First-principles data

Task: estimate the HSE result for tetragonal Ag2CuSiS4 in I-4, #82.
Answer: N(E) within ~0.2 eV of E_F 0.715 states/eV per atom